Compound	Space group	Case	Method	Result
Ti4Rb5O6F9	C2/m	-	HSE06 hybrid DFT	theoretical smallest valence-to-conduction band separation at the same k-point 4.28 eV; theoretical energy gap including spin-orbit interaction 4.28 eV; calculated density 4.15 g/cc; energy above the lowest-energy combination of other phases 34 meV per atom
Sr3Ga4O9	P-1	-	HSE06 hybrid DFT	theoretical smallest valence-to-conduction band separation at the same k-point 4.69 eV; theoretical energy gap including spin-orbit interaction 4.64 eV
lithium hexachloroniobate (LiNbCl6)	R-3	-	r2SCAN+rVV10	theoretical smallest valence-to-conduction band separation at the same k-point 2.47 eV
ZrLa2O5	Pbam	nonmagnetic calculation	r2SCAN meta-GGA	theoretical smallest valence-to-conduction band separation at the same k-point 2.89 eV